Simulation summary

Calculations on holes in TlBa2SbO6 (space group Fm-3m) with r²SCAN + SOC (remark: The undoped crystal's own electrons and holes change the coefficient by 10 μV/K or more up to 10¹⁹ per cm³ at 300 K, up to 10²⁰ at 600 K and up to 10²¹ at 900 K, and the second set's often at heavier doping and lower temperature too. Those values, of which some even have their sign reversed, hang on the gap, and on giving electrons and holes the same relaxation time. r2SCAN usually makes a gap too narrow. HSE06 gives these bands a gap of 1.10 eV) yield a S (300 K, doping 1e+18 cm⁻³) of 118 μV/K, a S (300 K, doping 1e+19 cm⁻³) of 538 μV/K, a S (300 K, doping 1e+20 cm⁻³) of 357 μV/K and a S (300 K, doping 1e+21 cm⁻³) of 172 μV/K.
Calculations on Na3Y2ScTe6 (space group C2/m, no. 12) with r²SCAN+rVV10 yield an E_form of -1.52 eV/atom.
Calculations on ordered Sb2Se1.5Te1.5 (space group R-3m, no. 166) with mTASK yield a calculated bandgap energy of 0.33 eV. Measurements on Sb2Se1.5Te1.5 (alloy) find an optical gap of 0.09 eV (optical properties).
Calculations on WFeSi (space group F-43m) with r²SCAN yield an electron density-of-states effective mass of 0.35 m_e, an electron effective density of states (Nc) at 300 K of 5.1e+18 per cm³, a ΔE to next CB of 1.42 eV, an effective hole mass of 0.93 m_e, a m*_DOS,h of 4.1 m_e and an effective density of states at the valence band edge at 300 K of 2.1e+20 per cm³.
Calculations on Sr2SnTe4 (space group Ama2, no. 40) with r²SCAN+rVV10 yield a calculated minimum direct band gap with spin-orbit coupling of 1.12 eV.
With HSE06 + SOC, we obtain for holes in the valence band of CaAg2SiTe4 (space group I-42m, no. 121) a S (600 K, doping 1e+18 cm⁻³) of 602 μV/K, a S (600 K, doping 1e+19 cm⁻³) of 406 μV/K, a S (600 K, doping 1e+20 cm⁻³) of 226 μV/K and a S (600 K, doping 1e+21 cm⁻³) of 90 μV/K.
Calculations on CrSb2S6 (space group C2/m, no. 12) with r²SCAN+rVV10 yield an rms vibrational amplitude of chromium along a single axis at T = 0 K of 0.042 angstrom, an rms vibrational amplitude of antimony along a single axis at T = 0 K of 0.038 angstrom and an rms vibrational amplitude of sulfur along a single axis at T = 0 K of 0.053 angstrom.
With r²SCAN+rVV10, we obtain for AcMgSnBr (space group R-3m, no. 166) an electron density-of-states effective mass of 1.4 m_e, an electron effective density of states (Nc) at 300 K of 4e+19 per cm³, a ΔE to next CB of 0.32 eV, an effective hole mass of 1.2 m_e, a m*_DOS,h of 2.3 m_e and an effective density of states at the valence band edge at 300 K of 8.6e+19 per cm³.
Calculations on lead chlorobromide (PbBrCl) (space group Pnma, no. 62) with HSE06, with r²SCAN's spin-orbit correction yield a calculated photodiode E_g of 3.64 eV.
With r²SCAN+rVV10, we obtain for Ba7As4O (space group C2/m, no. 12) a 5p orbital population per Ba atom (occupied states) of 5.9, a normalized first moment of the occupied Ba 5p projected density of states about the VBM of -13.05 eV, a 4s orbital population per As atom (occupied states) of 1.8, a normalized first moment of the occupied As 4s projected density of states about the VBM of -8.70 eV, a 4p orbital population per As atom (occupied states) of 4.9 and a normalized first moment of the occupied As 4p projected density of states about the VBM of -0.75 eV.
Calculations on holes in the valence band of ZrSnTe (space group P4/nmm, no. 129) with r²SCAN + SOC (remark: The undoped crystal's own electrons and holes change the coefficient by 10 μV/K or more up to 10²⁰ per cm³ at 300 K, up to 10²¹ at 600 K and up to 10²¹ at 900 K, and the second set's often at heavier doping and lower temperature too. Those values hang on the overlap, and on giving electrons and holes the same relaxation time. r2SCAN can close a real gap. HSE06 gives these bands no gap) yield a S (900 K, doping 1e+18 cm⁻³) of 24 μV/K, a S (900 K, doping 1e+19 cm⁻³) of 25 μV/K, a S (900 K, doping 1e+20 cm⁻³) of 29 μV/K and a S (900 K, doping 1e+21 cm⁻³) of 47 μV/K.
Calculations on BaCaBiF (space group P4/nmm) with PET-MAD-S 1.6 (machine-learned potential) yield a G_H of 18.56 GPa, a Hill Young's modulus E_H of 46.85 GPa, a C11 of 60.10 GPa, a C12 of 16.30 GPa, a C13 of 23.98 GPa and a C33 of 47.19 GPa.